Simulation summary

r²SCAN run on monoclinic Sc4ZrRh in C2/m, #12 finished: normalized volume derivative of the magnetic moment, (V/M)(dM/dV) = 4.47, bulk modulus = 74.6 GPa
r²SCAN+U run on Sr2CoWO6 in C2/m finished: formation energy relative to the convex hull = 0.0 meV per atom, crystallographic density Dx = 6.83 g/cm^3
r²SCAN+rVV10 run on hexagonal La3Se5 in P6_3/mcm, #193 finished: lanthanum electric field gradient (Vzz) = 2.83 ×10²¹ V/m², EFG asymmetry parameter η at the La site = 0.92, absolute value of the nuclear quadrupole coupling constant of lanthanum = 14.1 MHz, highest NQR transition frequency for La = 2.75 MHz
r²SCAN+rVV10 run on monoclinic C12H16Cl2O2 in P2_1/c, #14 finished: oxygen electric field gradient (Vzz) = 17.1 ×10²¹ V/m², EFG asymmetry parameter η at the O site = 0.80, absolute value of the nuclear quadrupole coupling constant of oxygen = 10.6 MHz, highest NQR transition frequency for O = 2.90 MHz, chlorine electric field gradient (Vzz) = 33.0 ×10²¹ V/m², EFG asymmetry parameter η at the Cl site = 0.03
r²SCAN+U run on Ag7MnF12 in P-1 finished: nearest-neighbour bond length d(Mn–F) = 1.81 Å, nearest-neighbour bond length d(Ag–F) = 2.14 Å
r²SCAN run on tetragonal SrPt2S3 in P4_12_12, #92 finished: crystallographic density Dx = 6.87 g/cm^3, atomization energy per atom = 4.77 eV atom⁻¹
r²SCAN run on hexagonal Y2InC in P6_3/mmc, #194 finished: absorption cross section per unit volume of a small sphere in water from 400 to 700 nm = 26 μm²/μm³, absorption cross section per unit volume of a small sphere in water from 700 to 1350 nm = 6.2 μm²/μm³
HSE12s run on Ru2NiAl3 in P-3m1, at 5 GPa finished: DOS within ~0.2 eV of EF = 0.175 states/eV per atom
r²SCAN+rVV10 run on trigonal Ac3SnSe2 (01-13) surface in P-3m1, #164 finished: surface energy γ = 0.7 J/m2
MS-B86bl run on Nb3Fe3Ni3InGa2 in Imm2 (remark: doubtful: it includes the strain energy of another functional's geometry) finished: mixing enthalpy with respect to F-43m NbFeNiGa and F-43m NbFeNiIn = 7.562 meV per atom
r²SCAN with spin–orbit coupling run on trigonal CaTiWO6 in P-31c, #163, holes finished: thermopower S with 1e+18 carriers/cm³ at 300 K = 744 uV/K, thermopower S with 1e+19 carriers/cm³ at 300 K = 545 uV/K, thermopower S with 1e+20 carriers/cm³ at 300 K = 348 uV/K, thermopower S with 1e+21 carriers/cm³ at 300 K = 156 uV/K
HSE run on trigonal LaCuS2 in P3m1, #156, pressure: 1 GPa finished: calculated energy gap = 2.5 eV